Crystal  Symmetry  Case  Functional  Remark  Result
Cu2In2B  Immm  -  r2SCAN  -  calculated band gap 0.00 eV
monoclinic SbB3O6  C2, #5  -  PET-OMAD-S (machine-learned potential)  -  lowest optical phonon at the zone centre (negative if imaginary) 147.6 cm⁻¹
tetragonal GaCuSiSe4  I-4, #82  -  r2SCAN  -  largest longitudinal e 0.07 C/m²; largest longitudinal d 1.1 pC/N; largest shear d 4.4 pC/N; size of hydrostatic d 0.0 pC/N; largest longitudinal g 12.9 mV m/N; largest thickness coupling k2 0.1 %
tetragonal YC2  -  -  r2SCAN  without LO-TO splitting  highest zone-center phonon frequency 1678 cm-1
ScPtAs  F-43m  -  r2SCAN  -  absorption of a small sphere in water (400 to 700 nm) 7.4 μm²/μm³; absorption of a small sphere in water (700 to 1350 nm) 2.1 μm²/μm³
tetragonal ordered Tl2S2.5Te0.5  I4/m, #87  -  r2SCAN  -  volume 25.5 Å³/atom
Li7Al  P-1  -  MS-B86bl  doubtful: it includes the strain energy of another functional's geometry  formation energy -0.05 eV/atom
CHAgO2  Pccn  -  r2SCAN+rVV10  -  field gradient Vzz (C) 4.12 ×10²¹ V/m²; field gradient's asymmetry (C) 0.50
Sc6CoSn2  P-62m  -  r2SCAN  -  resistivity times mean free path along worst axis 47.2 ×10⁻¹⁶ Ω m²; spin polarisation of current 20 %
Ru (0001) coating on Al2SiO5 (101) (andalusite structure)  -  -  r2SCAN+rVV10 with HSE06 band edges  -  electron barrier 2.91 eV
tetragonal Zn3AgRh2  P4/mmm, #123  -  SevenNet-l3i5 (machine-learned potential)  -  volume 14.8 Å³/atom
tetragonal Zn4Ni2Y  I4/mmm, #139  -  HISS  -  calculated band gap 0.00 eV
Y4Pd3Cu  Pmm2  -  r2SCAN  -  phonon energy below which half of the resistivity at 77 K lies 11 meV
cubic BiNi4Sb12  Im-3, #204  -  r2SCAN  metallic, and in good metals electrons carry most of the heat  bulk over shear modulus 2.27; longitudinal sound speed 4.01 km/s; transverse sound speed 2.11 km/s; mean sound speed 2.36 km/s; Debye temperature 246 K; minimum lattice thermal conductivity 0.56 W/(m K)
orthorhombic LiBa3Nb2O11B2F  Amm2, #38  -  PBEsol  without LO-TO splitting  highest zone-center phonon frequency 1361 cm-1
BiSbSSe2  Pm  -  PET-OMat-S+D3(BJ) (machine-learned potential)  -  shear modulus (Hill average) 18.01 GPa; Young's modulus (Hill average) 46.25 GPa; highest zone-centre vibration of the computed cell 247.6 cm⁻¹; energy of mixing from Sb2SSe2 and Bi2SSe2 in the R3m structure -1.329 meV/atom; Poisson's ratio (Hill average) 0.284
triclinic PuSrLi2Cl8  P-1, #2  -  r2SCAN+U  -  energy above hull 49 meV/atom; density 3.17 g/cm³
triclinic GaIn4BAs6  P1, #1  Al_B, 1 in every 4 substituted  r2SCAN+D3(BJ)-ATM  doubtful: it includes the strain energy of another functional's geometry  substitution energy -2.89 eV
monoclinic C10H8Br2Cl2CuN2  P2_1/c, #14  -  r2SCAN+rVV10  -  energy above hull 306 meV/atom; cohesive energy 4.69 eV/atom; density 2.25 g/cm³
monoclinic Pu2CeNa3Se6  C2/m, #12  -  r2SCAN+rVV10  -  largest spin moment within a sphere 4.82 μB
orthorhombic ordered ZrSe1.5S0.5  Pmn2_1, #31  at a temperature of 600 K  r2SCAN+rVV10  -  lattice thermal conductivity 3.1 W/(m K); isotopically pure lattice thermal conductivity 3.1 W/(m K); lattice thermal conductivity in 100 nm grains 2.2 W/(m K); lattice thermal diffusivity 1.9 mm²/s; isochoric heat capacity 1.61 MJ/(m³ K); heat capacity weighted anharmonic linewidth percent of frequency 5.1
trigonal FeMnY2Cl2  P3m1, #156  -  r2SCAN+rVV10  -  colour CIELAB (L*) 66; colour CIELAB (a*) -4; colour CIELAB (b*) 4; colour CIELAB (C*) 6
tetragonal Au2BaF12  P-4m2, #115  -  r2SCAN+rVV10  -  electrons per atom (filled shells, Ba 5p) 6.0; band centre from the valence band top (filled shells, Ba 5p) -9.42 eV; electrons per atom (filled shells, Au 5d) 7.9; band centre from the valence band top (filled shells, Au 5d) -5.17 eV; electrons per atom (filled shells, F 2p) 5.5; band centre from the valence band top (filled shells, F 2p) -2.23 eV
orthorhombic Ni4TaHfSi4  Cmmm, #65  P = 20 GPa  PET-OMAD-S (machine-learned potential)  -  lowest optical phonon at the zone centre (negative if imaginary) 90.15 cm⁻¹